Computed values

## tetragonal TaPd5Zn in P4/mmm
r2SCAN meta-GGA results
shear modulus: 75.9 GPa
Young's modulus: 198 GPa
Poisson ratio: 0.31
density: 11.8 g/cm³
hydrostatic bulk modulus: 170 GPa
universal anisotropy index: 0.46

## monoclinic BaFe2Nb2(PO4)6 in P2_1/c
HSE06 hybrid DFT results
theoretical band gap: 4.0 eV